Simulation summary

ordered Sr0.8Ca0.2O (I4/m), native O interstitial (O_{i}), growth conditions most conducive to defect formation by r2SCAN with HSE06 band edges -> formation energy with Fermi level at valence band top (charge +2) 1.73 eV, formation energy with Fermi level at valence band top (charge +1) 1.43 eV, formation energy with Fermi level at valence band top (charge 0) 1.33 eV, formation energy with Fermi level at valence band top (charge -1) 5.04 eV, formation energy with Fermi level at valence band top (charge -2) 7.63 eV
SrSiN2 (P2_1/c), Fe dopant on a Sr site (Fe_{Sr}), growth conditions most conducive to defect formation by r2SCAN with HSE06 band edges -> formation energy with Fermi level at valence band top (charge +3) 3.24 eV, formation energy with Fermi level at valence band top (charge +1) 2.29 eV, formation energy with Fermi level at valence band top (charge 0) 2.77 eV, formation energy with Fermi level at valence band top (charge -1) 5.16 eV, formation energy with Fermi level at valence band top (charge -2) 9.26 eV, formation energy with Fermi level at valence band top (charge -3) 12.56 eV
Rb2TbYO4 (P-3m1), Rb on Tb's site, in the growth that favours it most by r2SCAN with HSE06 band edges (remark: further charges may be stable) -> formation energy with Fermi level at valence band top (charge -1) 4.15 eV, formation energy with Fermi level at valence band top (charge -2) 6.07 eV
MgBeSn2P4 (I-4), Pr dopant on a Mg site (Pr_{Mg}), growth conditions most conducive to defect formation by r2SCAN with HSE06 band edges -> formation energy with Fermi level at valence band top (charge +1) 1.35 eV, formation energy with Fermi level at valence band top (charge 0) 3.08 eV, formation energy with Fermi level at valence band top (charge -1) 4.53 eV
Er2HfS5 (Pnma), Er on Hf's site, in the growth that favours it most by r2SCAN with HSE06 band edges (remark: further charges may be stable) -> formation energy with Fermi level at valence band top (charge +1) 1.43 eV, formation energy with Fermi level at valence band top (charge 0) 1.39 eV, formation energy with Fermi level at valence band top (charge -1) 1.45 eV
BaTiO3 (Amm2), interstitial H, in the growth that favours it most by r2SCAN with HSE06 band edges (remark: further charges may be stable; By its imaginary polar vibration the perfect crystal would distort at 0 K, and these numbers are for the undistorted form) -> formation energy with Fermi level at valence band top (charge +1) -1.39 eV, formation energy with Fermi level at valence band top (charge 0) 2.11 eV, formation energy with Fermi level at valence band top (charge -1) 6.66 eV
CsCdBr3 (P6_3/mmc), native Cs interstitial (Cs_{i}), growth conditions most conducive to defect formation by r2SCAN+rVV10 with HSE06 band edges (remark: further charges may be stable) -> formation energy with Fermi level at valence band top (charge +1) -0.30 eV, formation energy with Fermi level at valence band top (charge 0) 2.62 eV
Sr2NbN3 (C2/c), N vacancy defect (Vac_{N}), 8f position, fractional coordinates 0.17, 0.34, 0.37, synthesis conditions most favouring the defect by r2SCAN with HSE06 band edges (remark: further charges may be stable) -> formation energy with Fermi level at valence band top (charge +3) -2.74 eV, formation energy with Fermi level at valence band top (charge +2) -2.64 eV, formation energy with Fermi level at valence band top (charge +1) -1.47 eV, formation energy with Fermi level at valence band top (charge 0) 1.01 eV
chalcopyrite AgAlSe2 (I-42d), Al vacancy, in the growth that favours it most by r2SCAN with HSE06 band edges -> formation energy with Fermi level at valence band top (charge +2) 1.71 eV, formation energy with Fermi level at valence band top (charge -2) 4.20 eV, formation energy with Fermi level at valence band top (charge -3) 5.92 eV
C16H12K2O6 (P21/c), S on O's site, site 4e at 0.42 0.24 0.42, in equilibrium with the phases into which the crystal would decompose by r2SCAN+rVV10 with HSE06 band edges (remark: Its formation energy is below zero at every Fermi level, so either the crystal takes up this defect in bulk, or a competing phase that would limit it isn't listed) -> formation energy with Fermi level at valence band top (charge +1) -0.07 eV, formation energy with Fermi level at valence band top (charge 0) -0.30 eV
Cu2GaAlTe4 (I-4), Mg dopant on a Ga site (Mg_{Ga}), growth conditions most conducive to defect formation by r2SCAN+rVV10 with HSE06 band edges -> formation energy with Fermi level at valence band top (charge 0) 0.70 eV, formation energy with Fermi level at valence band top (charge -1) 0.74 eV
BaZn2(AsO4)2 (P2_1/c), Al dopant on a Zn site (Al_{Zn}), 4e position (0.08, 0.69, 0.06), grown under conditions most conducive to this defect by r2SCAN with HSE06 band edges -> formation energy with Fermi level at valence band top (charge +1) -2.93 eV, formation energy with Fermi level at valence band top (charge -1) 5.55 eV
Cu2ZnIn2S5 (Cm), Cu vacancy, site 2a at 0.2 0 0.2, in the growth that favours it most by r2SCAN with HSE06 band edges -> formation energy with Fermi level at valence band top (charge 0) 0.54 eV, formation energy with Fermi level at valence band top (charge -1) 0.63 eV
nowackiite (Cu6Zn3As4S12), As-on-Zn antisite (As_{Zn}), growth conditions most conducive to defect formation by r2SCAN with HSE06 band edges (remark: further charges may be stable) -> formation energy with Fermi level at valence band top (charge +1) 1.02 eV, formation energy with Fermi level at valence band top (charge -1) 2.30 eV
roterbärite (BiCuPdSe3), F dopant on a Se site (F_{Se}), 4a site, fractional coordinates 0.23, 0.13, 0.91, growth limit where the defect forms most readily by r2SCAN with HSE06 band edges -> formation energy with Fermi level at valence band top (charge +1) 0.80 eV, formation energy with Fermi level at valence band top (charge -1) 2.30 eV, formation energy with Fermi level at valence band top (charge -2) 3.49 eV
Ba2LaTaO6 (P21/c), Ti on Ta's site, in the growth that favours it most by r2SCAN with HSE06 band edges (remark: further charges may be stable) -> formation energy with Fermi level at valence band top (charge -1) 2.67 eV, formation energy with Fermi level at valence band top (charge -2) 7.63 eV
Li2ZnSnSe4 (Pc), N dopant on a Se site (N_{Se}), 2a site, fractional coordinates 0.12, 0.18, 0.5, growth limit where the defect forms most readily by r2SCAN with HSE06 band edges (remark: further charges may be stable) -> formation energy with Fermi level at valence band top (charge +1) 3.90 eV, formation energy with Fermi level at valence band top (charge 0) 3.37 eV, formation energy with Fermi level at valence band top (charge -1) 4.25 eV
CaBi2O4 (C2/m), Bi vacancy defect (Vac_{Bi}), growth conditions most conducive to defect formation by r2SCAN with HSE06 band edges -> formation energy with Fermi level at valence band top (charge +1) 2.88 eV, formation energy with Fermi level at valence band top (charge 0) 3.64 eV, formation energy with Fermi level at valence band top (charge -3) 7.18 eV
BiCuO2 (P2_1/m), native Bi interstitial (Bi_{i}), growth conditions most conducive to defect formation by r2SCAN+rVV10 with HSE06 band edges (remark: further charges may be stable) -> formation energy with Fermi level at valence band top (charge +3) 0.13 eV, formation energy with Fermi level at valence band top (charge +1) 1.69 eV, formation energy with Fermi level at valence band top (charge 0) 3.19 eV, formation energy with Fermi level at valence band top (charge -1) 4.65 eV
Sr2CaBN3 (P4/mmm), O dopant on a N site (O_{N}), 1a site, fractional coordinates 0, 0, 0, growth limit where the defect forms most readily by r2SCAN with HSE06 band edges (remark: further charges may be stable) -> formation energy with Fermi level at valence band top (charge +1) -1.04 eV
Ca2ZnN2 (I4/mmm), Li dopant on a Ca site (Li_{Ca}), growth conditions most conducive to defect formation by r2SCAN with HSE06 band edges -> formation energy with Fermi level at valence band top (charge +1) 2.67 eV, formation energy with Fermi level at valence band top (charge 0) 2.38 eV, formation energy with Fermi level at valence band top (charge -1) 2.45 eV
Sc2(CN2)3 (R-3c), native Sc interstitial (Sc_{i}), equilibrated with the crystal's decomposition phases by r2SCAN with HSE06 band edges (remark: further charges may be stable) -> formation energy with Fermi level at valence band top (charge +3) -5.53 eV, formation energy with Fermi level at valence band top (charge +2) -2.82 eV, formation energy with Fermi level at valence band top (charge 0) 3.76 eV, formation energy with Fermi level at valence band top (charge -1) 7.48 eV, formation energy with Fermi level at valence band top (charge -2) 11.70 eV
ordered W0.5Mo0.5S2 (Amm2), F dopant on a S site (F_{S}), Wyckoff position 4d (0, 0.12, 0.33), growth conditions most favorable for the defect by r2SCAN+rVV10 with HSE06 band edges -> formation energy with Fermi level at valence band top (charge +1) 0.75 eV, formation energy with Fermi level at valence band top (charge 0) 1.49 eV, formation energy with Fermi level at valence band top (charge -1) 2.90 eV, formation energy with Fermi level at valence band top (charge -2) 4.71 eV, formation energy with Fermi level at valence band top (charge -3) 6.82 eV
ZnGa4As4S (R3m), N dopant on a S site (N_{S}), growth conditions most conducive to defect formation by r2SCAN with HSE06 band edges -> formation energy with Fermi level at valence band top (charge 0) 1.47 eV, formation energy with Fermi level at valence band top (charge -1) 1.51 eV
Ni2Sc2O7 (Fd-3m), native Sc interstitial (Sc_{i}), equilibrated with the crystal's decomposition phases by r2SCAN with HSE06 band edges -> formation energy with Fermi level at valence band top (charge +2) 2.50 eV
NaInSnS4 (I-4), interstitial H, in the growth that favours it most by r2SCAN+rVV10 with HSE06 band edges -> formation energy with Fermi level at valence band top (charge +1) -0.84 eV, formation energy with Fermi level at valence band top (charge -1) 4.06 eV
SrP3 (C2/m), Ge on P's site, site 4i at 0.42 0 0.13, in the growth that favours it most by r2SCAN with HSE06 band edges -> formation energy with Fermi level at valence band top (charge 0) 0.90 eV, formation energy with Fermi level at valence band top (charge -1) 0.93 eV
3C-SiC (F-43m), Er on C's site, in the growth that favours it most by r2SCAN with HSE06 band edges (remark: further charges may be stable) -> formation energy with Fermi level at valence band top (charge +3) 6.60 eV, formation energy with Fermi level at valence band top (charge +2) 7.69 eV, formation energy with Fermi level at valence band top (charge +1) 9.47 eV, formation energy with Fermi level at valence band top (charge 0) 11.36 eV, formation energy with Fermi level at valence band top (charge -1) 14.23 eV
cubic K3Sb, Sm dopant on a K site (Sm_{K}), 8c site at fractional coordinates (0.25, 0.25, 0.25), growth optimized for forming this defect by r2SCAN+rVV10 with HSE06 band edges (remark: further charges may be stable) -> formation energy with Fermi level at valence band top (charge +2) -1.56 eV, formation energy with Fermi level at valence band top (charge +1) -0.14 eV, formation energy with Fermi level at valence band top (charge 0) 1.31 eV
LiPrO2 (P2_1/c), native O interstitial (O_{i}), growth conditions most conducive to defect formation by r2SCAN with HSE06 band edges (remark: further charges may be stable) -> formation energy with Fermi level at valence band top (charge 0) 1.51 eV, formation energy with Fermi level at valence band top (charge -1) 4.02 eV, formation energy with Fermi level at valence band top (charge -2) 6.42 eV
CuAlSeS (I2_12_12_1), Mg dopant on a Cu site (Mg_{Cu}), growth conditions most conducive to defect formation by r2SCAN with HSE06 band edges -> formation energy with Fermi level at valence band top (charge +1) -0.55 eV, formation energy with Fermi level at valence band top (charge -1) 4.40 eV
Cd5TeS4 (I-4m2), Li on Cd's site, site 4e at 0 0 0.41, in the growth that favours it most by r2SCAN+rVV10 with HSE06 band edges -> formation energy with Fermi level at valence band top (charge +1) 1.72 eV, formation energy with Fermi level at valence band top (charge 0) 0.96 eV, formation energy with Fermi level at valence band top (charge -1) 1.04 eV